First-principles data

formula  space group  system  theory  remark  result
BaGeTeO6  P-6c2  Ni-for-Te substitution (Ni_{Te})  DFT-HSE06  further charges may be stable  (0/+) charge transition level above the VBM 0.85 eV; (0/+) charge transition level below the CBM 4.10 eV; (−/0) charge transition level above the VBM 1.39 eV; (−/0) charge transition level below the CBM 3.56 eV; (2−/−) charge transition level above the VBM 2.12 eV; (2−/−) charge transition level below the CBM 2.82 eV
SmIrSb (samarium iridium antimonide)  Pnma  -  DFT-r2SCAN  metallic, and in good metals electrons carry most of the heat  B/G 2.45; longitudinal wave speed c_L 4.15 km s⁻¹; shear wave velocity 2.13 km s⁻¹; mean sound speed 2.39 km s⁻¹; T_Debye 254 K; κ_ph,min 0.60 W/m·K
zinc blende cadmium selenide  F-43m  As-for-Se substitution (As_{Se}), under the most favorable growth conditions for the defect  r2SCAN+rVV10 with HSE06 band edges  -  defect formation energy of the +1 charge state for E_F at the valence band edge 0.90 eV; defect formation energy of the 0 charge state for E_F at the valence band edge 0.93 eV; defect formation energy of the -1 charge state for E_F at the valence band edge 1.77 eV
Cr2Pt9Ag  P4/mmm  -  r2SCAN + SOC  -  chromium orbital moment m_orb for S ∥ c 0.092 Bohr magnetons; orbital magnetic moment of chromium with spins along [110] 0.098 Bohr magnetons
KZr(HPO4)(PO4)  P2/c  O vacancy, site 4g at 0.25 0.29 0.21  r2SCAN with HSE06 band edges  further charges may be stable  (0/2+) charge transition level above the VBM 3.09 eV; (0/2+) charge transition level below the CBM 3.09 eV
RbSb2Po4  P-1  -  r2SCAN+rVV10  -  hull distance 18 meV atom⁻¹; cohesive energy per atom 2.59 eV atom⁻¹; density ρ 7.27 g cm⁻³; spin-orbit-corrected formation energy per atom -0.235 eV atom⁻¹
OsCu5  Cmmm  -  DFT-PBEsol  -  density of states within about 0.2 eV of the Fermi energy 0.709 states/eV per atom; Hill-averaged shear modulus G_H 61.70 GPa; E_Hill 168.0 GPa; ν_VRH 0.361; aggregate compressional wave velocity V_P 4.894 km s⁻¹; transverse elastic wave velocity in the polycrystal 2.279 km s⁻¹
Nb8Rh23Zn intermetallic  P4/mmm  -  DFT-r2SCAN  -  mean atomic volume 14.5 A^3/atom